Calculated properties

jacobsite (MnFe2O4), start: r²SCAN | G0W0@r2SCAN | splitting of the conduction edge between the spins by G0W0 from r2SCAN: 2.08 eV | splitting of the valence edge between the spins by G0W0 from r2SCAN: 0.56 eV
MnO2 (space group Pbcn), start: r²SCAN | G0W0@r2SCAN | splitting of the conduction edge between the spins by G0W0 from r2SCAN: 0.00 eV | splitting of the valence edge between the spins by G0W0 from r2SCAN: 0.00 eV